compound & functional & remark & result \\
\hline
a-Si₃₀.₅Zr₉.₆O₁₉.₂N₄₀.₇ & r²SCAN with HSE06's shift & a learned potential made the glass & calculated E_Tauc 3.588 eV; n(633 nm) 2.093 \\
amorphous germanium-silicon-tellurium (28 at.% Ge, 36 at.% Si and 36 at.% Te) & r²SCAN with HSE06's shift & a learned potential made the glass; this method failed a lab check: Tauc gap, between like materials & calculated E_Tauc 0.741 eV \\
amorphous germanium-antimony-selenium (7 at.% Ge, 35 at.% Sb and 58 at.% Se) & r²SCAN with HSE06's shift & a learned potential made the glass; this method failed a lab check: Tauc gap, between like materials & calculated E_Tauc 1.336 eV \\
a-Hf₂₁.₄Zr₁₄.₈O₄₆.₆N₁₇.₂ & r²SCAN with HSE06's shift & a learned potential made the glass & calculated E_Tauc 3.645 eV; n(633 nm) 2.347 \\
amorphous Hf71Ti14Al9Zr6 oxide & r²SCAN with HSE06's shift & a learned potential made the glass & calculated E_Tauc 4.24 eV; n(633 nm) 2.125 \\
a-Al₃₃.₃Mg₁₄.₃O₂₈.₈N₂₃.₆ & r²SCAN with HSE06's shift & a learned potential made the glass & calculated E_Tauc 3.820 eV; n(633 nm) 1.870 \\
a-Al₃₂Na₉.₁Si₂.₂O₅₆.₈ & r²SCAN with HSE06's shift & a learned potential made the glass & calculated E_Tauc 5.348 eV; n(633 nm) 1.597 \\
a-Si₂₉.₆Sr₅.₆O₆₄.₈ & r²SCAN with HSE06's shift & a learned potential made the glass & calculated E_Tauc 6.630 eV; n(633 nm) 1.533 \\
a-Si₃₀.₁Mg₄.₉O₆₅ & r²SCAN with HSE06's shift & a learned potential made the glass & calculated E_Tauc 6.977 eV; n(633 nm) 1.488 \\
a-Si₂₇Sr₉.₅O₆₃.₅ & r²SCAN with HSE06's shift & a learned potential made the glass & calculated E_Tauc 6.480 eV; n(633 nm) 1.561 \\
amorphous germanium-antimony-tellurium-sulfur (41 at.% Ge, 27 at.% Sb, 7 at.% Te and 25 at.% S) & r²SCAN with HSE06's shift & a learned potential made the glass; this method failed a lab check: Tauc gap, between like materials & calculated E_Tauc 0.325 eV \\
a-Si₂₂.₈Al₉.₃P₂.₄O₆₅.₅ & r²SCAN with HSE06's shift & a learned potential made the glass & calculated E_Tauc 6.770 eV; n(633 nm) 1.493 \\
a-Si₃₁.₃Ca₆.₄Al₅.₁O₁₇.₇N₃₉.₄ & r²SCAN with HSE06's shift & a learned potential made the glass & calculated E_Tauc 4.762 eV; n(633 nm) 1.899 \\
amorphous antimony-tellurium-selenium (33 at.% Sb, 35 at.% Te and 32 at.% Se) & r²SCAN with HSE06's shift & a learned potential made the glass; this method failed a lab check: Tauc gap, between like materials & calculated E_Tauc 0.877 eV \\
amorphous Si54B27Zn14Ca5 oxide & r²SCAN with HSE06's shift & a learned potential made the glass & calculated E_Tauc 5.897 eV; n(633 nm) 1.509 \\
amorphous Al66Hf28Si6 oxynitride with 18% N & r²SCAN with HSE06's shift & a learned potential made the glass & calculated E_Tauc 4.723 eV; n(633 nm) 1.903 \\